First-principles data

When GaSe (dopant: Cd, doping density: 10^16.1/cm³, growth: 500 °C at anion share 1) is calculated with VASP (PBEsol), the base-10 logarithm of the hole concentration per cm³ is 16.09, the acceptor transition level relative to the VBM is 0.0635 eV, the base-10 logarithm of the compensating charge per cubic centimeter is 13.69, the log₁₀ solid solubility (cm⁻³) is 16.75 and the solute supersaturation Δμ is -0.105 eV.
We ran VASP (PBEsol) on the 4H polytype of SiC containing 10^20.2 Al dopant atoms/cm³ after 2000 °C growth in a 10^−1 bar hydrogen ambient with anion share 1 followed by annealing at 1200 °C (remark: hydrogen from H2 or its compound with the anion, whichever gives it the lower chemical potential) and found that its base-10 logarithm of the hole concentration per cm³ is 19.77, its base-10 logarithm of the compensating charge per cubic centimeter is 16.11, its log₁₀ solid solubility (cm⁻³) is 20.53 and its solute supersaturation Δμ is -0.329 eV.
We ran our DFT code (r2SCAN) on SiGe:Al (45% Ge, N_Al = 10^19.5 cm⁻³, T_growth = 600 °C) and found that its base-10 logarithm of the hole concentration per cm³ is 19.50, its acceptor transition level relative to the VBM is 0.0216 eV, its log₁₀ solid solubility (cm⁻³) is 19.72 and its solute supersaturation Δμ is -0.0734 eV.
When germanium containing 10^20.5 gallium atoms per cm³ and grown at 800 °C is calculated with HSE (25% exact exchange in Si, 33% in Ge) defect energies with mass action, the base-10 logarithm of the hole concentration per cm³ is 20.50.
We ran VASP (PBEsol with hybrid band edges) on WSe2 (dopant: Nb, doping density: 10^20.55/cm³, growth: 900 °C at anion share 0.5) and found that its base-10 logarithm of the hole concentration per cm³ is 20.55, its log₁₀ solid solubility (cm⁻³) is 20.69 and its solute supersaturation Δμ is -0.0771 eV.
When cadmium-doped InAs containing 47 mol% GaAs, with a dopant concentration of 10^18.55 cm⁻³, after growth in 10^−1 bar of hydrogen at 800 °C and anion share 0.2 followed by annealing at 400 °C is calculated with VASP (PBEsol), the base-10 logarithm of the hole concentration per cm³ is 18.61, the acceptor transition level relative to the VBM is 0.0203 eV, the base-10 logarithm of the compensating charge per cubic centimeter is 13.24 and the solute supersaturation Δμ is -0.386 eV.
We ran VASP (PBEsol with hybrid band edges) on beryllium-doped GaAs containing 20 mol% GaP, with a dopant concentration of 10^19 cm⁻³, after growth in 10^−1 bar of hydrogen at 650 °C and anion share 0.57 followed by annealing at 550 °C and found that its base-10 logarithm of the hole concentration per cm³ is 18.98, its log₁₀ solid solubility (cm⁻³) is 19.55 and its solute supersaturation Δμ is -0.198 eV.
When aluminum-doped 4H-SiC with a doping concentration of 10^20.45 cm⁻³, grown at 2200 °C, an anion share of 1 and a hydrogen pressure of 10^−1 bar is calculated with HSE06 defect energies in mass action (remark: hydrogen from H2 or its compound with the anion, whichever gives it the lower chemical potential), the base-10 logarithm of the hole concentration per cm³ is 19.65, the log₁₀ solid solubility (cm⁻³) is 20.30 and the solute supersaturation Δμ is 0.151 eV.
We ran HSE (33% exact exchange) defect energies in mass action on InP (dopant: Mg, doping density: 10^16.95/cm³, growth: 850 °C at anion share 0.7) and found that its base-10 logarithm of the hole concentration per cm³ is 16.93, its base-10 logarithm of the compensating charge per cubic centimeter is 13.67 and its solute supersaturation Δμ is -0.624 eV.
We ran VASP (PBEsol with hybrid band edges) on WS2 (dopant: Nb, doping density: 10^20.65/cm³, growth: 1100 °C at anion share 0.92) and found that its base-10 logarithm of the hole concentration per cm³ is 20.65, its acceptor transition level relative to the VBM is 0.186 eV, its log₁₀ solid solubility (cm⁻³) is 20.58 and its solute supersaturation Δμ is 0.0525 eV.
We ran HSE (33% exact exchange) defect energies in mass action on SnS (dopant: Na, doping density: 10^19.5/cm³, growth: 650 °C at anion share 1) and found that its base-10 logarithm of the hole concentration per cm³ is 19.74, its base-10 logarithm of the compensating charge per cubic centimeter is 15.63 and its solute supersaturation Δμ is -0.209 eV.
When CuI with 20% CuBr, doped with 10^16.5 cm⁻³ S, grown at 350 °C with anion share 0.81 is calculated with VASP (PBEsol with hybrid band edges), the base-10 logarithm of the hole concentration per cm³ is 18.93, the acceptor transition level relative to the VBM is 0.382 eV, the base-10 logarithm of the compensating charge per cubic centimeter is 18.42, the log₁₀ solid solubility (cm⁻³) is 19.02 and the solute supersaturation Δμ is -0.216 eV.